Computed values

| crystal | symmetry | method | remark | result |
|---|---|---|---|---|
| Li3Sn | R-3m | DFT-r2SCAN | - | unit-cell volume (hexagonal axes, Z = 6) 430.8 Å³ |
| Mn5CoNi | R3m, rhombohedral | MEAM (force field) | - | unit-cell volume (hexagonal axes, Z = 3) 252.6 Å³ |
| Ta2Pb | I4/mmm, tetragonal | PET-MAD-S 1.6 (machine-learned potential) | - | unit-cell volume (Z = 2) 119.0 Å³ |
| VSn2TaTe2Se6 | Pm, monoclinic | rev-vdW-DF2 | - | unit-cell volume 312.8 Å³; number of formula units Z 1; volume per atom 26.06 Å³ |
| pyrochlore gadolinium pyrogermanate | - | DFT-r2SCAN | - | unit-cell volume 1001 Å³; number of formula units Z 8; volume per atom 11.38 Å³ |
| gamma-germanium nitride | Fd-3m, cubic | PET-MAD-S 1.6 (machine-learned potential) | - | unit-cell volume (Z = 8) 552.6 Å³ |
| Ca3AgSn2 | P4/mmm | r²SCAN+SOC | - | unit-cell volume (Z = 1) 162.0 Å³ |
| TcSI | I-4m2 | r²SCAN+rVV10 | - | unit-cell volume 559.7 Å³; number of formula units Z 8; volume per atom 23.32 Å³ |
| CsTi2Cu2As3 | P-4m2, tetragonal | DFT-r2SCAN | - | unit-cell volume 177.8 Å³; number of atoms in the cell 8 |
| Mo2CrSi6 | C222, orthorhombic | DFT-PBEsol | - | unit-cell volume 229.6 Å³; number of atoms in the cell 18; volume per atom 12.75 Å³ |
| CoMn | R-3m, rhombohedral | DFT-PBEsol | doubtful | unit-cell volume (hexagonal axes, Z = 3) 60.32 Å³ |
| SrGa2As2 | R-3m, rhombohedral | DFT-r2SCAN | - | unit-cell volume (hexagonal axes) 366.3 Å³; number of atoms in the cell 15; volume per atom 24.42 Å³ |
| FeF4 | I4/mmm | r²SCAN+U | - | unit-cell volume (10 atoms) 122.5 Å³; volume per atom 12.25 Å³ |
| CsKV2N4 | F-43m | DFT-PBEsol | - | unit-cell volume (32 atoms) 559.9 Å³; volume per atom 17.50 Å³ |
| ZnSc2CrO6 | C2/c, monoclinic | r²SCAN+U | - | unit-cell volume 507.2 Å³; number of formula units Z 4 |
| PbSnSeTe | P4/mmm, tetragonal | RPBE | - | unit-cell volume 132.0 Å³; number of atoms in the cell 4; volume per atom 33.00 Å³ |